tetragonal Sr₂Ag₇Sn (space group P-4m2); r²SCAN; energy above hull: 100 meV/atom; cohesive energy: 2.88 eV/atom; states at Fermi level: 0.37 per eV per atom; unenhanced Sommerfeld coefficient: 8.7 mJ/(mol K²); density: 7.34 g/cm³; formation energy with spin-orbit coupling: -0.181 eV/atom
rhombohedral Y₃Co₇Pd₂ (space group R-3m); PBEsol+DMFT; electronic heat capacity coefficient γ: 124.3 mJ/(mol K²)
Sc2Te3 (space group P21/m); r2SCAN+rVV10; isochoric heat capacity (50 K): 50.0 J/(mol K); isochoric heat capacity (100 K): 90.0 J/(mol K); isochoric heat capacity (200 K): 113.5 J/(mol K); isochoric heat capacity (298 K): 119.5 J/(mol K); isochoric heat capacity (600 K): 123.5 J/(mol K); isochoric heat capacity (1000 K): 124.0 J/(mol K)
monoclinic Y₃RhTe (space group P2₁/m); r2SCAN+rVV10; energy above hull: 126 meV/atom; cohesive energy: 5.18 eV/atom; states at Fermi level: 0.66 per eV per atom; unenhanced Sommerfeld coefficient: 7.80 mJ/(mol K²); density: 5.75 g/cm³; formation energy with spin-orbit coupling: -0.901 eV/atom
rhombohedral ScFe₆Ge₄ (space group R-3m); PBEsol+DMFT (remark: not the ground state); electronic heat capacity coefficient γ: 276.6 mJ/(mol K²)
tetragonal V₃PtGeSi₃ (space group P4mm); PBEsol+DMFT; electronic heat capacity coefficient γ: 18.792 mJ/(mol K²)
VSn (space group I4/mmm); PBEsol+DMFT; electronic heat capacity coefficient γ: 5.574 mJ/(mol K²)
tetragonal YPdSn₃ (space group I4mm); r²SCAN; energy above hull: 199 meV/atom; cohesive energy: 4.00 eV/atom; states at Fermi level: 0.27 per eV per atom; unenhanced Sommerfeld coefficient: 3.15 mJ/(mol K²); density: 7.27 g/cm³; formation energy with spin-orbit coupling: -0.399 eV/atom
MnPtAsO6 (space group C2/c); r2SCAN+U; vibrational entropy (50 K): 6.3 J/(mol K); vibrational entropy (100 K): 27.9 J/(mol K); vibrational entropy (200 K): 85.5 J/(mol K); vibrational entropy (298 K): 141.3 J/(mol K); vibrational entropy (600 K): 270.9 J/(mol K); vibrational entropy (1000 K): 378.9 J/(mol K)
tetragonal HfZn₂Ga (space group P4/mmm); r²SCAN; energy above hull: 0.0 meV/atom; cohesive energy: 3.42 eV/atom; states at Fermi level: 0.26 per eV per atom; unenhanced Sommerfeld coefficient: 2.48 mJ/(mol K²); density: 9.84 g/cm³; formation energy with spin-orbit coupling: -0.383 eV/atom
monoclinic Na₂EuGe₆O₁₄ (space group C2); r²SCAN; energy above hull: 9 meV/atom; cohesive energy: 4.94 eV/atom; states at Fermi level: 0.19 per eV per atom; unenhanced Sommerfeld coefficient: 10.1 mJ/(mol K²); density: 4.95 g/cm³
WMo2Al (space group P42/mmc); PBEsol+DMFT; electronic heat capacity coefficient γ: 4.348 mJ/(mol K²)
monoclinic La₂GaN₃ (space group C2/c); r²SCAN; vibrational entropy (50 K): 12.6 J/(mol K); vibrational entropy (100 K): 43.8 J/(mol K); vibrational entropy (200 K): 103.2 J/(mol K); vibrational entropy (298 K): 149.4 J/(mol K); vibrational entropy (600 K): 243.6 J/(mol K); vibrational entropy (1000 K): 318.0 J/(mol K)
La2AsP (space group R-3m); r2SCAN+rVV10; energy above hull: 2 meV/atom; cohesive energy: 5.59 eV/atom; states at Fermi level: 0.02 per eV per atom; unenhanced Sommerfeld coefficient: 0.20 mJ/(mol K²); density: 5.58 g/cm³
D022 niobium trialuminide (NbAl3) (space group I4/mmm); PBEsol+DMFT; electronic heat capacity coefficient γ: 1.552 mJ/(mol K²)
monoclinic Ti₃Te₃S (space group P2₁/m); r²SCAN; energy above hull: 89 meV/atom; cohesive energy: 4.40 eV/atom; states at Fermi level: 0.44 per eV per atom; unenhanced Sommerfeld coefficient: 7.28 mJ/(mol K²); density: 5.88 g/cm³; formation energy with spin-orbit coupling: -0.992 eV/atom
monoclinic TaW₂ (space group C2/m); r²SCAN; energy above hull: 24 meV/atom; cohesive energy: 8.06 eV/atom; states at Fermi level: 0.39 per eV per atom; unenhanced Sommerfeld coefficient: 2.76 mJ/(mol K²); density: 18.43 g/cm³; formation energy with spin-orbit coupling: -0.093 eV/atom
tetragonal Sr₂Ca₄Bi₃F₂ (space group I4/mmm); r2SCAN+rVV10; energy above hull: 78 meV/atom; cohesive energy: 3.88 eV/atom; states at Fermi level: 0.49 per eV per atom; unenhanced Sommerfeld coefficient: 12.6 mJ/(mol K²); density: 5.43 g/cm³; formation energy with spin-orbit coupling: -1.850 eV/atom
WMoIrPt (space group Pmmm); PBEsol+DMFT; electronic heat capacity coefficient γ: 5.908 mJ/(mol K²)
Sc6PdPt5 (space group Cmmm); r²SCAN; energy above hull: 8 meV/atom; cohesive energy: 5.97 eV/atom; states at Fermi level: 0.55 per eV per atom; unenhanced Sommerfeld coefficient: 15.5 mJ/(mol K²); density: 10.55 g/cm³; formation energy with spin-orbit coupling: -1.228 eV/atom
AgIn8Bi2 (space group C2/m); r²SCAN; energy above hull: 78 meV/atom; cohesive energy: 2.39 eV/atom; states at Fermi level: 0.43 per eV per atom; unenhanced Sommerfeld coefficient: 11.1 mJ/(mol K²); density: 7.91 g/cm³; formation energy with spin-orbit coupling: 0.031 eV/atom
monoclinic Ni₇Zn₃ (space group C2/m); PBEsol+DMFT; electronic heat capacity coefficient γ: 58.60 mJ/(mol K²)
CuAl with Pt on 3 of 10 Cu sites; r²SCAN; volume change on forming from the elements: 0.543 %; heat of formation: -0.520 eV/atom; energy above competing phases: 0.042 eV/atom
tetragonal Ba₅OSe₄ (space group I4); r2SCAN+rVV10; vibrational entropy (50 K): 83 J/(mol K); vibrational entropy (100 K): 200 J/(mol K); vibrational entropy (200 K): 353 J/(mol K); vibrational entropy (298 K): 449 J/(mol K); vibrational entropy (600 K): 621 J/(mol K); vibrational entropy (1000 K): 748 J/(mol K)
Au₃In alloyed with Ga at 2 of 6 In positions; r²SCAN; volume change on forming from the elements: -5.30 %; heat of formation: -0.111 eV/atom; energy above competing phases: 0.021 eV/atom
monoclinic La₄As₃S (space group P2/c); r2SCAN+rVV10; energy above hull: 2 meV/atom; cohesive energy: 5.67 eV/atom; states at Fermi level: 0.27 per eV per atom; unenhanced Sommerfeld coefficient: 5.04 mJ/(mol K²); density: 5.94 g/cm³
cubic Sc₃Co₄Cu (space group Im-3m); a learned potential, quasi-harmonic to first order, at constant pressure, without any electrons' part, on a structure that the potential relaxed and DFT didn't; heat capacity at constant pressure at 300 K by a learned potential: 188.8 J/(mol K)
Zn2Ga2O5 (space group P21); PET-MAD, harmonic, on a structure that the potential relaxed and DFT didn't; ratio of the lowest phonon gap's upper edge to its lower (1 if there is no gap) by a learned potential: 1.02; zero-point energy by a learned potential: 65.6 meV per atom; vibrational entropy at 298 K by a learned potential: 170.1 J/(mol K)
orthorhombic Sc₃Zr₃Al₂ (space group Pmmm); r²SCAN; energy above hull: 37 meV/atom; cohesive energy: 4.81 eV/atom; states at Fermi level: 0.84 per eV per atom; unenhanced Sommerfeld coefficient: 15.84 mJ/(mol K²); density: 4.53 g/cm³
zinc-blende mercury sulfide (HgS); r2SCAN+rVV10, harmonic; ratio of the lowest phonon gap's upper edge to its lower (1 if there is no gap) by r2SCAN: 1.67; zero-point energy by r2SCAN: 27.3 meV per atom; vibrational entropy at 298 K by r2SCAN: 90.6 J/(mol K) [expt.: standard entropy = 19.9 cal/(mol K) (metacinnabar)]
monoclinic YCoNi₃Sn₆ (space group Cm); PBEsol+DMFT; electronic heat capacity coefficient γ: 18.98 mJ/(mol K²)
rhombohedral ordered Ba₀.₈Ca₀.₂Se (space group R-3m); r2SCAN+rVV10; vibrational entropy (50 K): 13.0 J/(mol K); vibrational entropy (100 K): 36.2 J/(mol K); vibrational entropy (200 K): 67.2 J/(mol K); vibrational entropy (298 K): 86.4 J/(mol K); vibrational entropy (600 K): 120.8 J/(mol K); vibrational entropy (1000 K): 146.2 J/(mol K)